DFT results

r2SCAN run on Mn₂Co₂PtSb₂ (P-4m2) finished: magnetic moment = 10.61 μB/formula unit
r2SCAN run on InBO₂ (R3c) finished: net magnetic moment = 0.00 μB/formula unit
r2SCAN run on LaYTiO₅ (P2₁/m) finished: magnetic moment = 0.00 μB/formula unit
r2SCAN run on Sr₂Pd (Pnma) finished: net magnetic moment = 0.00 μB per formula unit
optPBE-vdW run on Ir₄Rh₅Ni (P4/mmm) finished: net moment m per formula unit = 0.00 μB
r2SCAN run on LaNbO₄ (Cmc2₁) finished: total magnetic moment = 0.00 μB/formula unit
r2SCAN run on Pd₃Pb₂P (Cmc2₁) finished: magnetic moment = 0.00 μB/formula unit
r2SCAN+rVV10 run on NdSb₃Te₆ (R3m) (remark: 4f moments left out) finished: total magnetic moment = 0.00 μB per formula unit
r2SCAN run on BaAgP (P6₃/mmc) finished: total spin moment = 0.00 μB/formula unit
r2SCAN run on Fe₂OsAl₂Si₃ (P-1) finished: magnetic moment = 0.00 μB/formula unit
r2SCAN run on Ba₂₄Ge₇O₃₆(CO₄) (I-4m2) finished: net moment m per formula unit = 0.00 μB
r2SCAN+U run on K₃Sc₂MoO₆ (C2/m) finished: total magnetic moment = 0.00 μB per formula unit